Simulation summary

According to PET-MAD, harmonic, at constant volume, on a structure that the potential relaxed and DFT didn't, Cu$_4$HfO$_4$ (space group Pcca) has a harmonic phonon heat capacity at 298 K calculated with a machine-learned potential of 183.6 J/(mol K).

At the r2SCAN+U+rVV10 level, Br$_6$Cu$_2$V (space group C2/c) shows an energy above hull (E$_{hull}$) of 54 meV per atom, a density of states at the Fermi energy of 0.15 per eV per atom, a bare electronic specific heat coefficient γ of 3.24 mJ/(mol K²) and a ρ$_{calc}$ of 4.62 g/cm³.